First-principles data

crystal  symmetry  functional  remark  result
WMoRuCo  Pmm2  PBEsol+DMFT  -  Sommerfeld constant 11.556 mJ/(mol K²)
La2Ag5Zn12  R-3m  r²SCAN  -  hull distance 25 meV atom⁻¹; crystal binding energy relative to isolated atoms 2.33 eV per atom; total DOS at the Fermi energy 0.36 per eV per atom; unrenormalised electronic heat capacity coefficient 16.1 mJ/(mol K²); density ρ 8.02 g/cm^3
AgInSiS4  I-4  r²SCAN  -  isochoric heat capacity CV at T = 50 K 51.8 J/(mol K); isochoric heat capacity CV at T = 100 K 91.0 J/(mol K); isochoric heat capacity CV at T = 200 K 135.1 J/(mol K); isochoric heat capacity CV at T = 298 K 153.3 J/(mol K); isochoric heat capacity CV at T = 600 K 168.7 J/(mol K); isochoric heat capacity CV at T = 1000 K 172.2 J/(mol K)
amorphous indium-germanium-tellurium-selenium (13 at.% In, 10 at.% Ge, 16 at.% Te and 61 at.% Se)  -  r2SCAN+rVV10  a learned potential made the glass  vibrational entropy at 300 K 5.23 k_B per atom; zero-point vibrational energy 24.0 meV atom⁻¹
Mg2Au2Al  P4/mbm  r²SCAN  -  hull distance 93 meV atom⁻¹; crystal binding energy relative to isolated atoms 3.24 eV per atom; total DOS at the Fermi energy 0.32 per eV per atom; unrenormalised electronic heat capacity coefficient 3.80 mJ/(mol K²); density ρ 8.40 g/cm^3; ΔHf (incl. SOC) -0.480 eV per atom
Ta2O2N  P63/m  PET-MAD, harmonic, on a structure that the potential relaxed and DFT didn't  -  ω_upper/ω_lower of the lowest phonon gap (MLIP, 1 if none) 1.03; zero-point vibrational energy (ZPVE) from a machine-learning interatomic potential 69.3 meV atom⁻¹; vibrational entropy at 298 K by a learned potential 94.0 J/(mol K)
Zn2GeSiP4  I-4  r2SCAN, harmonic  -  high-to-low edge ratio of the lowest-lying vibrational band gap at the r2SCAN level (1 if no gap opens) 1.05; zero-point energy (ZPE) calculated with r2SCAN 49.6 meV atom⁻¹; S_vib(298 K, r2SCAN) 196.0 J/(mol K)
Zn4B6O12Se  I-43m  r²SCAN  -  vibrational entropy S_vib at T = 50 K 14 J/(mol K); vibrational entropy S_vib at T = 100 K 64 J/(mol K); vibrational entropy S_vib at T = 200 K 184 J/(mol K); vibrational entropy S_vib at T = 298 K 297 J/(mol K); vibrational entropy S_vib at T = 600 K 582 J/(mol K); vibrational entropy S_vib at T = 1000 K 844 J/(mol K)
Pd3Ga7  -  r²SCAN  -  ΔV/V on formation from the elements -5.59 %; ΔfH -406 kJ/mol; E_hull (compound itself excluded from the hull) -22 kJ/mol
PtAu2ZrO5  Pmn21  PET-OMat, harmonic, at constant volume, on a structure that the potential relaxed and DFT didn't  -  constant-volume heat capacity CV at 298 K (MLIP, harmonic approximation) 179.1 J/(mol K)
LuMg3Rh4  R-3m  r²SCAN  -  hull distance 0.0 meV atom⁻¹; crystal binding energy relative to isolated atoms 4.54 eV per atom; total DOS at the Fermi energy 0.46 per eV per atom; unrenormalised electronic heat capacity coefficient 8.64 mJ/(mol K²); density ρ 8.71 g/cm^3
MnInSn2Se5  Cmc21  r2SCAN+rVV10  -  hull distance 69 meV atom⁻¹; crystal binding energy relative to isolated atoms 3.51 eV per atom; total DOS at the Fermi energy 0.15 per eV per atom; unrenormalised electronic heat capacity coefficient 3.15 mJ/(mol K²); density ρ 5.60 g/cm^3; ΔHf (incl. SOC) -0.557 eV per atom
V3IrPt2  Imma  r²SCAN  -  hull distance 32 meV atom⁻¹; crystal binding energy relative to isolated atoms 6.04 eV per atom; total DOS at the Fermi energy 0.59 per eV per atom; unrenormalised electronic heat capacity coefficient 8.40 mJ/(mol K²); density ρ 14.53 g/cm^3; ΔHf (incl. SOC) -0.620 eV per atom
Er2Rh3Si  R-3m  r²SCAN  -  isochoric heat capacity CV at T = 50 K 53.4 J/(mol K); isochoric heat capacity CV at T = 100 K 102.6 J/(mol K); isochoric heat capacity CV at T = 200 K 133.2 J/(mol K); isochoric heat capacity CV at T = 298 K 141.6 J/(mol K); isochoric heat capacity CV at T = 600 K 147.6 J/(mol K); isochoric heat capacity CV at T = 1000 K 148.8 J/(mol K)
MnHfF6  R-3  r2SCAN+U  -  vibrational entropy S_vib at T = 50 K 26.4 J/(mol K); vibrational entropy S_vib at T = 100 K 76.8 J/(mol K); vibrational entropy S_vib at T = 200 K 163.2 J/(mol K); vibrational entropy S_vib at T = 298 K 227.2 J/(mol K); vibrational entropy S_vib at T = 600 K 354.4 J/(mol K); vibrational entropy S_vib at T = 1000 K 453.6 J/(mol K)
ZrRuRhGa  F-43m  PBEsol+DMFT  -  Sommerfeld constant 0.800 mJ/(mol K²)
La2Pd3CuSn4  P-4m2  r²SCAN  -  hull distance 4 meV atom⁻¹; crystal binding energy relative to isolated atoms 4.48 eV per atom; total DOS at the Fermi energy 0.44 per eV per atom; unrenormalised electronic heat capacity coefficient 10.4 mJ/(mol K²); density ρ 8.39 g/cm^3; ΔHf (incl. SOC) -0.772 eV per atom
ScCr2S4  Imma  r²SCAN  -  hull distance 67 meV atom⁻¹; crystal binding energy relative to isolated atoms 4.62 eV per atom; total DOS at the Fermi energy 0.36 per eV per atom; unrenormalised electronic heat capacity coefficient 5.88 mJ/(mol K²); density ρ 3.55 g/cm^3
B6N5P  Pmm2  GGA-PBEsol  -  lowest zone-center optical phonon frequency (negative if imaginary) 274.5 cm^-1; directionally averaged linear coefficient of thermal expansion (CTE) at 300 K 2.103 10⁻⁶/K; Grüneisen parameter at 300 K 0.813; heat capacity at 300 K under constant pressure 120.6 J/(mol K); entropy at 298.15 K 60.36 J/(mol K)
PdRhO4  P21/c  r²SCAN  -  hull distance 11 meV atom⁻¹; crystal binding energy relative to isolated atoms 4.18 eV per atom; total DOS at the Fermi energy 0.13 per eV per atom; unrenormalised electronic heat capacity coefficient 1.92 mJ/(mol K²); density ρ 7.27 g/cm^3
Ag3AmSe3  R-3  r²SCAN  -  hull distance 6 meV atom⁻¹; crystal binding energy relative to isolated atoms 3.38 eV per atom; total DOS at the Fermi energy 0.45 per eV per atom; unrenormalised electronic heat capacity coefficient 7.35 mJ/(mol K²); density ρ 7.84 g/cm^3; ΔHf (incl. SOC) -0.750 eV per atom
LaMgBi3  Pbcm  r2SCAN+rVV10  -  hull distance 48 meV atom⁻¹; crystal binding energy relative to isolated atoms 3.33 eV per atom; total DOS at the Fermi energy 0.46 per eV per atom; unrenormalised electronic heat capacity coefficient 5.40 mJ/(mol K²); density ρ 8.75 g/cm^3; ΔHf (incl. SOC) -0.585 eV per atom
β-cuprous aluminum tetrachloride (CuAlCl4)  -  r2SCAN+rVV10  -  isochoric heat capacity CV at T = 50 K 52.8 J/(mol K); isochoric heat capacity CV at T = 100 K 89.4 J/(mol K); isochoric heat capacity CV at T = 200 K 121.8 J/(mol K); isochoric heat capacity CV at T = 298 K 134.4 J/(mol K); isochoric heat capacity CV at T = 600 K 145.2 J/(mol K); isochoric heat capacity CV at T = 1000 K 148.2 J/(mol K)
Gd3GaO6  Cmc21  r²SCAN  -  isochoric heat capacity CV at T = 50 K 37 J/(mol K); isochoric heat capacity CV at T = 100 K 91 J/(mol K); isochoric heat capacity CV at T = 200 K 165 J/(mol K); isochoric heat capacity CV at T = 298 K 201 J/(mol K); isochoric heat capacity CV at T = 600 K 235 J/(mol K); isochoric heat capacity CV at T = 1000 K 244 J/(mol K)